| compound | space group | method | remark | result |
|---|---|---|---|---|
| MgRh2IrO6 | R3 | r2SCAN shifted to the HSE06 gap | - | refractive index at 589 nm (E ⊥ c) 3.20; real part of the refractive index for E ∥ c at 589 nm 2.65 |
| Cs3Er3US8 | R-3m | r2SCAN+rVV10 shifted to the HSE06 gap | - | refractive index at 589 nm (E ⊥ c) 2.18; real part of the refractive index for E ∥ c at 589 nm 2.05 |
| K3CrO3F3 | R3 | r2SCAN shifted to the HSE06 gap | - | refractive index at 589 nm (E ⊥ c) 1.89; real part of the refractive index for E ∥ c at 589 nm 1.62 |
| nickel gallium fluoride (NiGaF6) | R-3 | r2SCAN+U shifted to the HSE06 gap | - | refractive index at 589 nm (E ⊥ c) 1.67; real part of the refractive index for E ∥ c at 589 nm 1.68 |
| Sr2CdPuO6 | P21/c | r2SCAN shifted to the HSE06 gap | - | refractive index for 589 nm light polarised at an angle of 24° to the a-axis 2.12; refractive index at 589 nm at 60° to the c axis 2.15; RI at 589 nm (along b) 2.15 |
| Y5O4(SeO3)2Br3 | C2/m | r2SCAN shifted to the HSE06 gap | - | refractive index at 589 nm at 29° to the c axis 1.94; RI at 589 nm (along b) 2.01; refractive index for 589 nm light polarised at an angle of 27° to the a-axis 2.04 |
| PrAsTe | Pnma | r2SCAN+rVV10 shifted to the HSE06 gap | - | index of refraction for a-polarized light (589 nm) 4.34; RI at 589 nm (along b) 4.62; real part of the refractive index for E ∥ c at 589 nm 3.69 |
| KCaGeCl5 | C2/c | r2SCAN+rVV10 shifted to the HSE06 gap | - | refractive index at 589 nm at 17° to the c axis 1.78; RI at 589 nm (along b) 1.79; refractive index for 589 nm light polarised at an angle of 41° to the a-axis 1.86 |
| MgTaRu2 | P4/mmm | PBEsol | doubtful | refractive index n (λ = 589 nm) 4.443; extinction coefficient κ (λ = 193 nm) 2.637 |
| tin niobium chloride (SnNbCl6) | C2/m | r2SCAN+rVV10 shifted to the HSE06 gap | - | refractive index for 589 nm light polarised at an angle of 46° to the a-axis 1.72; RI (λ = 589 nm, close to the ac-plane normal) 1.99; refractive index at 589 nm at 31° to the c axis 2.16 |
| potassium lithium thorium sulfide (K2Li2ThS4) | C2/m | r2SCAN shifted to the HSE06 gap | - | refractive index at 589 nm at 9° to the c axis 2.10; index of refraction at 589 nm approximately perpendicular to the bc-plane 2.18; RI at 589 nm (along b) 2.20 |
| barium calcium tin oxide (BaCaSn2O6) | Pmc2_1 | r2SCAN shifted to the HSE06 gap | - | index of refraction for a-polarized light (589 nm) 2.02; RI at 589 nm (along b) 2.02; real part of the refractive index for E ∥ c at 589 nm 2.01 |
| La2MnO2Se2 | P-4m2 | r2SCAN shifted to the HSE06 gap | - | refractive index at 589 nm (E ⊥ c) 2.50; real part of the refractive index for E ∥ c at 589 nm 2.39 |
| sodium promethium bismuth selenide (Na3Pm2BiSe6) | C2/m | r2SCAN+rVV10 shifted to the HSE06 gap | - | n(589 nm, E ⊥ ab) 2.67; RI at 589 nm (along b) 2.89; index of refraction for a-polarized light (589 nm) 2.90 |
| Fe-Al compound FeAl3 | P4_2/mnm | r2SCAN shifted to the HSE06 gap | - | refractive index at 589 nm (E ⊥ c) 4.80; real part of the refractive index for E ∥ c at 589 nm 4.20 |
| β-Nb3Br8 | - | r2SCAN+rVV10 shifted to the HSE06 gap | - | refractive index at 589 nm (E ⊥ c) 2.39; real part of the refractive index for E ∥ c at 589 nm 2.06 |
| Na5GeP3 | P2_1/c | r2SCAN shifted to the HSE06 gap | - | index of refraction at 589 nm approximately perpendicular to the bc-plane 3.03; RI at 589 nm (along b) 3.11; refractive index at 589 nm at 8° to the c axis 3.20 |
| manganese tantalum sulfide (MnTa2S6) | P-1 | r2SCAN+rVV10 shifted to the HSE06 gap | - | refractive index at 589 nm in a direction 28° from the b axis 2.94; refractive index at 589 nm at 44° to the c axis 3.55; refractive index for 589 nm light polarised at an angle of 8° to the a-axis 4.63 |
| cesium plutonium tin chloride (CsPuSnCl6) | C2 | r2SCAN+rVV10 shifted to the HSE06 gap | - | n(589 nm, E ⊥ ab) 1.68; index of refraction for a-polarized light (589 nm) 1.71; RI at 589 nm (along b) 1.74 |
| ZnSnSi2O6 | C2/c | r2SCAN shifted to the HSE06 gap | - | RI at 589 nm (along b) 1.82; index of refraction at 589 nm approximately perpendicular to the bc-plane 1.86; refractive index at 589 nm at 10° to the c axis 1.93 |
| BaCu4SeS2 | P4/mmm | r2SCAN shifted to the HSE06 gap | - | refractive index at 589 nm (E ⊥ c) 3.29; real part of the refractive index for E ∥ c at 589 nm 3.86 |
| potassium thorium rhenium nitride (KThReN4) | P2_1/m | r2SCAN shifted to the HSE06 gap | - | n(589 nm, E ⊥ ab) 2.13; RI at 589 nm (along b) 2.22; index of refraction for a-polarized light (589 nm) 2.52 |
| strontium calcium tungsten oxide (SrCaW2O8) | I-4m2 | r2SCAN shifted to the HSE06 gap | - | refractive index at 589 nm (E ⊥ c) 1.83; real part of the refractive index for E ∥ c at 589 nm 1.92 |
| CsRhP2S7 | C2 | r2SCAN+rVV10 shifted to the HSE06 gap | - | refractive index at 589 nm at 3° to the c axis 2.30; RI at 589 nm (along b) 2.58; index of refraction at 589 nm approximately perpendicular to the bc-plane 2.65 |